Simulation summary

Calculations on C on N's site next to interstitial O in β-Si3N4 (P63/m) with HSE (remark: the host may rearrange around C_N–O_i(-3)) yield a metastable transition level above valence band (-2/-3) of 3.33 eV and a metastable transition level below conduction band (-2/-3) of 2.44 eV.
With r²SCAN, we obtain for C on O's site next to Si on Hf's site in monoclinic HfO2 (P21/c) a metastable transition level above valence band (+5/+4) of 0.30 eV, a metastable transition level above valence band (+2/+1) of 2.45 eV, a metastable transition level above valence band (+1/0) of 2.81 eV, a metastable transition level above valence band (0/-1) of 2.44 eV and a metastable transition level above valence band (-1/-2) of 2.64 eV.
Calculations on Al on B's site in h-BN (P63/mmc) with HSE (remark: some electrons of Al_B(-2) may be the host's own) yield a metastable transition level above valence band (-1/-2) of 5.15 eV and a metastable transition level below conduction band (-1/-2) of 0.40 eV.
Calculations on F on O's site next to Hf on Si's site in α-quartz SiO2 (P3221) with HSE yield a metastable transition level above valence band (+1/0) of 5.85 eV, a metastable transition level below conduction band (+1/0) of 1.94 eV, a metastable transition level above valence band (0/-1) of 4.50 eV and a metastable transition level below conduction band (0/-1) of 3.28 eV.
With r²SCAN, we obtain for interstitial H next to interstitial H in monoclinic ZrO2 (P21/c) a metastable transition level above valence band (-1/-2) of 2.66 eV.
Calculations on Cl on O's site next to a vacancy of O in wurtzite ZnO (P63mc) with r²SCAN yield a metastable transition level above valence band (+3/+2) of 0.58 eV and a metastable transition level above valence band (+2/+1) of -0.07 eV.
With r²SCAN, we obtain for an oxygen vacancy next to a boron-for-beryllium substitution in wurtzite BeO (P6_3mc, hexagonal) (remark: B_Be–v_O can rearrange into a lower defect) a metastable transition level above valence band (+3/+2) of 2.52 eV, a metastable transition level above valence band (+2/+1) of 2.51 eV, a metastable transition level above valence band (+1/0) of 5.93 eV, a metastable transition level above valence band (0/-1) of 5.91 eV and a metastable transition level above valence band (-1/-2) of 7.62 eV.
With r²SCAN, we obtain for Al on Si's site next to interstitial H in 4H-SiC (P63mc) a metastable transition level above valence band (-1/-2) of 1.30 eV.
Calculations on a scandium vacancy next to a nitrogen-for-oxygen substitution in bixbyite Sc2O3 with r²SCAN yield a metastable transition level above valence band (+4/+3) of 0.85 eV, a metastable transition level above valence band (+3/+2) of -0.32 eV, a metastable transition level above valence band (0/-1) of 2.49 eV, a metastable transition level above valence band (-1/-2) of 2.63 eV and a metastable transition level above valence band (-2/-3) of 1.93 eV.
Calculations on a zinc vacancy next to a gallium-on-zinc antisite in monoclinic InGaZnO4 (P2/m, monoclinic) (an ordered alloy) with HSE yield a metastable transition level above valence band (+1/0) of 0.98 eV, a metastable transition level below conduction band (+1/0) of 2.00 eV, a metastable transition level above valence band (0/-1) of 0.82 eV and a metastable transition level below conduction band (0/-1) of 2.16 eV.